Simulation summary

Boltzmann equation in r2SCAN predicts that KSrSbO3 (space group P213) (temperature: 300) has a mean ratio of phonon line width to phonon frequency at 300 K (DFT-BTE, r2SCAN) of 21.57 %. r2SCAN gives FeB-type YNi(100) (Y-terminated, with Ni beneath) a mean in-plane tensile surface stress of 1.8 N/m. r2SCAN+rVV10 gives a-Hf–Al–La–Ti–O (11.3 at.% Hf, 10.9 at.% Al, 7.3 at.% La, 6.9 at.% Ti and 63.6 at.% O) (remark: a learned potential made the glass) a mass density of 6.062 g/cm3, a modulus of elasticity of 121.768 GPa, an average cation coordination number of 5.788, an average bond length of 2.108 angstrom and a formation energy of -3.533 eV per atom. r2SCAN + SOC predicts that C17H13BrN4O2S (space group P-1, no. 2) has a spin splitting of the valence band of 0.00 meV, a linear spin-splitting coefficient for holes of 0.00 eV Å, a spin splitting of the conduction band of 0.00 meV and a conduction-band spin-splitting coefficient α of 0.00 eV Å. r2SCAN+rVV10 shifted to the HSE06 gap predicts that ZrH2I2Br2 (space group C2/m) has a calculated onset–gap separation (E_onset − E_gap) of 0.12 eV, an optical absorption edge at 10 μm⁻¹ (direct transitions only) of 2.23 eV, a 589 nm absorption coefficient due to k-conserving transitions of 2.2 per μm and an ideal solar cell efficiency for a 0.5 μm thick absorber with direct absorption only of 20.1 %. r2SCAN predicts that Ca2Mg3Zn4 (space group Cmce, no. 64) has a CIE L* of 89, a CIELAB a* of -1, a colour coordinate b* of 7 and a metric chroma C*ab of 7. HSE06 + SOC gives SrNbO2N (space group Ima2, no. 46) a thermoelectric power of the undoped crystal at 900 K with density-of-states scattering of -553 μV/K. r2SCAN+rVV10 with HSE06 band edges gives a Ba2PbO4(001) [I4/mmm]/InAs(100) [F-43m] stack a barrier height for holes going from Ba2PbO4 to InAs of -2.25 eV and a barrier height for electrons going from InAs to Ba2PbO4 of -0.13 eV. r2SCAN gives YTa2Ge2 (space group I4/mmm) a shear modulus of 54.3 GPa, a modulus of elasticity of 144 GPa, a Poisson's coefficient ν of 0.33, a ρ of 10.2 g/cm3, a modulus of hydrostatic compression of 139 GPa and an AU of 6.9. PBEsol gives MgRhAl (space group I4mm, no. 107) a volume of 15.4 Å^3/atom. PET-MAD-S 1.6+D3(BJ) (machine-learned potential) predicts that Sc2AlN3 (space group I4/mmm) (at 4.5 GPa) has a lowest ω_opt(Γ) (< 0 if imaginary) of 166.9 cm⁻¹. r2SCAN predicts that BaZr(PO4)2 (space group P-3) has an effective hole mass parallel to the ab plane of 5.3 mₑ and a m*h,∥c of 12 mₑ.